First-principles data

| crystal | symmetry | functional | calculated E_g (freestanding monolayer) [eV] |
|---|---|---|---|
| LiCu2TaTe4 | P-42m | r2SCAN+rVV10 | 1.41 |